Calculated properties

crystal & space group & method & result \\
\hline
CoLaRu & Imma & r²SCAN & interband ε2 (3 eV) 21; interband ε2 (5 eV) 9.3 \\
AuTaZn2 & P4/mmm & r²SCAN & interband ε2 (0.5 eV) 49; interband ε2 (0.75 eV) 39; interband ε2 (1 eV) 33; interband ε2 (1.25 eV) 33; interband ε2 (1.5 eV) 23; interband ε2 (2 eV) 17 \\
MoTa8 & I4/mmm & r²SCAN & interband ε2 (0.5 eV) 110; interband ε2 (0.75 eV) 35; interband ε2 (1 eV) 15; interband ε2 (1.25 eV) 9.8; interband ε2 (1.5 eV) 9.0; interband ε2 (2 eV) 11 \\
Ca3Pt4Al4 & I-43m & r²SCAN & interband ε2 (3 eV) 8.7; interband ε2 (5 eV) 4.7 \\
MgPPd & P-62m & r²SCAN & interband ε2 (3 eV) 10; interband ε2 (5 eV) 9.5 \\
CoFe3 & Cmmm & r²SCAN & interband ε2 (0.5 eV) 23; interband ε2 (0.75 eV) 18; interband ε2 (1 eV) 22; interband ε2 (1.25 eV) 22; interband ε2 (1.5 eV) 21; interband ε2 (2 eV) 20 \\
Fe2Si2Y & I4/mmm & r²SCAN & interband ε2 (3 eV) 12; interband ε2 (5 eV) 7.5 \\
Ca3Ga2GeSi & Imm2 & r²SCAN & interband ε2 (3 eV) 15; interband ε2 (5 eV) 7.3 \\
NiSi3Y & Cmmm & r²SCAN & interband ε2 (0.5 eV) 36; interband ε2 (0.75 eV) 24; interband ε2 (1 eV) 18; interband ε2 (1.25 eV) 20; interband ε2 (1.5 eV) 18; interband ε2 (2 eV) 20 \\
Sc8Si3Te4Se & R-3m & r²SCAN & interband ε2 (3 eV) 9.6; interband ε2 (5 eV) 7.5 \\
CaNi2Sc2 & P4/mbm & r²SCAN & interband ε2 (0.5 eV) 96; interband ε2 (0.75 eV) 34; interband ε2 (1 eV) 25; interband ε2 (1.25 eV) 17; interband ε2 (1.5 eV) 17; interband ε2 (2 eV) 17 \\
AlNi5Te2 & I4/mmm & r²SCAN+rVV10 & interband ε2 (3 eV) 7.1; interband ε2 (5 eV) 5.7 \\